DFT results

Cu2CdGeTe2S2 (space group C2), Al on Ge's site, in the growth that favours it most by r2SCAN with HSE06 band edges → formation energy with Fermi level at valence band top (charge 0) 1.25 eV, formation energy with Fermi level at valence band top (charge -1) 1.29 eV
IrSbS (space group Pbca), Se replacing S, in the growth limit that most favours this defect by r2SCAN with HSE06 band edges → formation energy with Fermi level at valence band top (charge 0) 0.11 eV
Tb3Cu3Sb4 (space group I-43d), Zr on Tb's site, in the growth that favours it most by r2SCAN with HSE06 band edges (remark: further charges may be stable) → formation energy with Fermi level at valence band top (charge +1) 0.18 eV, formation energy with Fermi level at valence band top (charge 0) 0.75 eV
Ba2MgAs2 (space group Cmc21), O on As's site, site 4a at 0 0.17 0.71, in the growth that favours it most by r2SCAN+rVV10 with HSE06 band edges → formation energy with Fermi level at valence band top (charge +1) 0.94 eV, formation energy with Fermi level at valence band top (charge 0) 2.20 eV, formation energy with Fermi level at valence band top (charge -1) 3.85 eV, formation energy with Fermi level at valence band top (charge -2) 5.47 eV
Mg₃Nb₆O₁₁ (space group P3̄m1), O vacancy, 2d (1/3, 2/3, z) with z = 0.81, growth limit where the defect's ΔH_f is lowest by r2SCAN with HSE06 band edges → formation energy with Fermi level at valence band top (charge 0) 0.90 eV
KNbS₂ (space group P6₃/mmc), Cl replacing S, in the growth limit that most favours this defect by r2SCAN with HSE06 band edges → formation energy with Fermi level at valence band top (charge +1) 2.11 eV, formation energy with Fermi level at valence band top (charge 0) 2.90 eV, formation energy with Fermi level at valence band top (charge -1) 4.22 eV
Ta6O13(TeO3)2 (space group P63/m), Tm on Te's site, in the growth that favours it most by r2SCAN+rVV10 with HSE06 band edges → formation energy with Fermi level at valence band top (charge +3) -3.52 eV, formation energy with Fermi level at valence band top (charge +2) -1.73 eV, formation energy with Fermi level at valence band top (charge +1) -1.08 eV, formation energy with Fermi level at valence band top (charge 0) 1.84 eV, formation energy with Fermi level at valence band top (charge -1) 3.04 eV
Na₃Tm₂InSe₆ (space group C2/m), F replacing Se, 8j site at (0.24, 0.34, 0.73), most favorable growth conditions for the defect by r2SCAN+rVV10 with HSE06 band edges → formation energy with Fermi level at valence band top (charge +1) -0.53 eV, formation energy with Fermi level at valence band top (charge -1) 3.22 eV